## Zn2VO5H (Pnma, #62)
DFT (r2SCAN) results
energy above hull: 0.0 meV/atom
cohesive energy: 4.61 eV/atom
density: 4.50 g/cm³